Computed values

r2SCAN+rVV10 predicts that Ga$_{2}$MgS$_{4}$ (#166) has a relaxation strain of the exfoliated layer of 0.0 %, an interlayer d-spacing of the bulk of 12.22 Å and a minimum interatomic separation between neighbouring layers of 3.82 Å.